DFT results

With DFT (r2SCAN), we obtain for LiTbSe2 in R-3m a shear modulus of 26.6 GPa, a Young's modulus of 66.5 GPa, a Poisson ratio of 0.25, a density of 5.76 g/cm³, a hydrostatic bulk modulus of 43.3 GPa and a universal anisotropy index of 0.63.

With DFT (r2SCAN), we obtain for MgPd5Zn4 in P4/mmm a shear modulus of 54.8 GPa, a Young's modulus of 146 GPa, a Poisson ratio of 0.33, a density of 9.52 g/cm³, a hydrostatic bulk modulus of 145 GPa and a universal anisotropy index of 1.4.

Calculations on HfZrN2 in P63/mmc with DFT (r2SCAN) yield a shear modulus of 189 GPa and a Young's modulus of 457 GPa.

With DFT (r2SCAN), we obtain for Ge7Si9 in Pm a shear modulus of 63.8 GPa, a Young's modulus of 153 GPa, a Poisson ratio of 0.20, a density of 3.73 g/cm³, a hydrostatic bulk modulus of 86.0 GPa and a universal anisotropy index of 0.26.

With r2SCAN+rVV10, we obtain for C10H6BrNO2 in P-1 a shear modulus of 5.4 GPa, a Young's modulus of 14.1 GPa, a Poisson ratio of 0.32, a density of 1.84 g/cm³, a hydrostatic bulk modulus of 11.5 GPa and a universal anisotropy index of 7.4.

Calculations on La2Ni3PdGa2 in P3m1 with DFT (r2SCAN) yield a shear modulus of 32.2 GPa, a Young's modulus of 86.4 GPa, a Poisson ratio of 0.34, a density of 7.69 g/cm³, a hydrostatic bulk modulus of 88.0 GPa and a universal anisotropy index of 0.62.

Calculations on Ca2AgZn in P21/m with DFT (r2SCAN) yield a shear modulus of 14.5 GPa, a Young's modulus of 38.5 GPa, a Poisson ratio of 0.32, a density of 3.96 g/cm³, a hydrostatic bulk modulus of 35.7 GPa and a universal anisotropy index of 0.87.

Calculations on SrCaMgSbP in Cmc21 with r2SCAN+rVV10 yield a shear modulus of 28.2 GPa, a Young's modulus of 69.7 GPa, a Poisson ratio of 0.24, a density of 3.57 g/cm³, a hydrostatic bulk modulus of 43.2 GPa and a universal anisotropy index of 0.45.